Computed values

Task: estimate the HSE06+D3(BJ) result for AsSCl (space group P3m1).
Answer: elastic modulus C$_{13}$ 11.61 GPa, elastic modulus C$_{33}$ 36.10 GPa, elastic modulus C$_{44}$ 11.12 GPa and Poisson's ratio (Voigt–Reuss–Hill average) 0.272

Task: estimate the DFT (LDA) result for Ti$_2$WAl (space group P4/mmm).
Answer: elastic modulus C$_{13}$ 114.2 GPa, elastic modulus C$_{33}$ 228.0 GPa, elastic modulus C$_{44}$ 83.76 GPa, Poisson's ratio (Voigt–Reuss–Hill average) 0.293, polycrystalline longitudinal elastic wave velocity v$_l$ 5.661 km s⁻¹ and transverse elastic wave velocity in the polycrystal 3.064 km s⁻¹

Q: What does DFT (r2SCAN) give for CdPtPd$_2$ (space group P4/mmm)?
A: The elastic modulus C$_{13}$ is 160.9 GPa, the elastic modulus C$_{33}$ is 198.7 GPa, the elastic modulus C$_{44}$ is 75.07 GPa, the Poisson's ratio (Voigt–Reuss–Hill average) is 0.384, the polycrystalline longitudinal elastic wave velocity v$_l$ is 4.104 km s⁻¹ and the transverse elastic wave velocity in the polycrystal is 1.781 km s⁻¹.

Q: What does hybrid DFT (HSE06) give for ReInAl2 (space group I4/mmm)?
A: The elastic modulus C$_{13}$ is 89.28 GPa, the elastic modulus C$_{33}$ is 262.4 GPa, the elastic modulus C$_{44}$ is 74.61 GPa and the Poisson's ratio (Voigt–Reuss–Hill average) is 0.313.

Q: What does DFT-PBEsol give for RbNaMg$_2$P$_2$ (space group P4mm)?
A: The elastic modulus C$_{13}$ is 16.07 GPa, the elastic modulus C$_{33}$ is 24.34 GPa, the elastic modulus C$_{44}$ is 9.98 GPa, the Poisson's ratio (Voigt–Reuss–Hill average) is 0.241, the polycrystalline longitudinal elastic wave velocity v$_l$ is 4.344 km s⁻¹ and the transverse elastic wave velocity in the polycrystal is 2.537 km s⁻¹.

Q: What does DFT-PBEsol give for Mg$_2$PbZnSe$_4$ (space group I$\bar{4}$2m)?
A: The elastic modulus C$_{13}$ is 41.57 GPa, the elastic modulus C$_{33}$ is 43.21 GPa, the elastic modulus C$_{44}$ is 11.11 GPa, the Poisson's ratio (Voigt–Reuss–Hill average) is 0.425, the polycrystalline longitudinal elastic wave velocity v$_l$ is 3.376 km s⁻¹ and the transverse elastic wave velocity in the polycrystal is 1.218 km s⁻¹.

Q: What does hybrid DFT (HSE06) give for SrMn$_2$C$_2$ (space group I4/mmm)?
A: The elastic modulus C$_{13}$ is 40.68 GPa, the elastic modulus C$_{33}$ is 196.9 GPa, the elastic modulus C$_{44}$ is 23.79 GPa, the maximum site-projected spin moment is 2.353 μ_B, the Poisson's ratio (Voigt–Reuss–Hill average) is 0.277 and the polycrystalline longitudinal elastic wave velocity v$_l$ is 6.051 km s⁻¹.